First-principles data

With DFT-r2SCAN, we obtain for Ca$_{2}$NiIr$_{3}$Ga$_{4}$ (#115) a cell volume of 177.1 Å³ and a number of atoms in the cell of 10. Calculations on Pt$_{2}$NiCuAl$_{6}$ (#156) with DFT-r2SCAN yield a unit cell volume (10 atoms) of 150.9 Å³.